DFT results

At the r²SCAN level, LaEuCuO4 [I4mm] shows a magnetic moment of 0.0 μB per atom.
At the r²SCAN level, triclinic Hf7OsO16 [P1, #1] shows a magnetic moment of 0.0 μB per atom.
At the MS-B86bl level, Ni3Co [P63/mmc] (+2.4% biaxial strain in the (0001) plane, other dimensions held) (remark: doubtful: the cells may be in different spin or electronic states, so their differences needn't come from the stated change) shows a magnetic moment of 1.0 μB per atom. In the lab, unstrained Ni3Co (Fm-3m) shows a saturation moment per atom of 0.9 μB (extrapolated to 0 K and infinite field, magnetic induction).
According to r2SCAN+U+rVV10, monoclinic RbYCoCl6 [C2, #5] has a magnetic moment of 0.3 μB per atom.
According to r2SCAN+rVV10, monoclinic Pt2SnVSe6 [P2_1/m, #11] (remark: the magnetic order is undecided) has a magnetic moment of 0.1 μB per atom.
According to LDA, VPd3 [Pm-3m] has a magnetic moment of 0.3 μB per atom.
According to r²SCAN, orthorhombic V12IrGa3 [Pmmm, #47] has a magnetic moment of 0.0 μB per atom.
According to r²SCAN, tetragonal Cu4CoAl5 [P4/mmm, #123] (keeping the Ir4CoAl5 lattice) has a magnetic moment of 0.1 μB per atom.
At the r²SCAN level, Tl2RuBr2F4 [P-1] shows a magnetic moment of 0.0 μB per atom.
According to r2SCANh, Tb4O4S3 [Amm2] (remark: 4f moments left out) has a magnetic moment of 0.0 μB per atom.
According to OFR2, tetragonal YMn2Ga2C [P4/mmm, #123] (under uniaxial strain of -3% in the [100] direction, other dimensions fixed) has a magnetic moment of 0.4 μB per atom.
At the r2SCAN+U+rVV10 level, TlMnInI4 [P21/m] shows a magnetic moment of 0.0 μB per atom.